Computed values

Task: estimate the PBE result for CsAl7 [R-3m].
Answer: cell volume (hexagonal axes) 1204 Å³, number of atoms in the cell 48 and volume per atom 25.09 Å³